Computed values

compound & space group & method & result \\
\hline
Bi2HoO4I & P4/mmm, No. 123 & r²SCAN & volume of the conventional unit cell (8 atoms) 147.9 Å³; volume per atom 18.49 Å³ \\
OBr2 & I4_1/amd, No. 141 & HSE06+D3(BJ) & volume of the conventional unit cell (24 atoms) 592.0 Å³; volume per atom 24.67 Å³ \\
Mg2Si (magnesium silicide) & Fm-3m, No. 225 & rev-vdW-DF2 & volume of the unit cell 255.2 Å³; number of atoms in the cell 12 \\
CsCuHfS3 & Cmcm & r²SCAN+rVV10 & cell volume 558.0 Å³; number of formula units Z 4; volume per atom 23.25 Å³ \\